Calculated properties

Mn2NiCu2 (space group P4_2/m)
functional: DFT-r2SCAN
unit-cell volume: 122.7 Å³
number of atoms in the cell: 10

HfTi2FeOs2Al6 (space group Imm2)
functional: DFT-r2SCAN
unit-cell volume: 346.6 Å³
number of formula units Z: 2

In3GaBi4 (space group P-43m)
functional: r2SCAN+rVV10
unit-cell volume (8 atoms): 258.7 Å³
volume per atom: 32.34 Å³

Pb2ClF5 (space group I4mm)
functional: DFT-PBEsol
unit-cell volume (Z = 2): 385.5 Å³